Computed values

| crystal | space group | case | method | QP energy gap Eg from HSE06-based G0W0 [eV] | smallest same-spin direct gap from G0W0 on top of HSE06 [eV] | spin splitting of the conduction band edge (HSE06+G0W0) [eV] | valence band edge spin splitting (HSE06+G0W0) [eV] |
|---|---|---|---|---|---|---|---|
| CdMnO2 | P4/mmm | start: HSE06 | G0W0@HSE06 | 2.26 | 2.33 | 0.00 | 0.00 |